Computed values

formula	symmetry	theory	result
In4AlN4Sb	R3m	PBEsol	unit cell volume (hexagonal axes) 513.0 Å³; number of formula units Z 3; volume per atom 17.10 Å³
rhombohedral ZnSiAs₂	R3m	vdW-DF-cx	unit cell volume (hexagonal axes) 267.0 Å³; number of formula units Z 3
trigonal Nb₄Ru₂CN	P3̄m1	PBEsol	unit cell volume 107.7 Å³; number of formula units Z 1
hexagonal Sc-Hf-Ti compound ScHf₃Ti₂	P6̄2m	rev-vdW-DF2	unit cell volume (6 atoms) 124.3 Å³